Calculated properties

When the (110) surface of CuWO4 (space group P-1) (ending in O over WO, from the bulk band edges) is calculated with r2SCAN meta-GGA, the surface EA is 6.08 eV. We ran r2SCAN + spin-orbit coupling on Cu2SiO3 (space group Cmc21) and found that its Seebeck coefficient S_a of the undoped material at 900 K is -872 μV/K, its S_b (undoped, 900 K) is -458 μV/K and its Seebeck tensor component S_cc at 900 K without doping is -186 μV/K.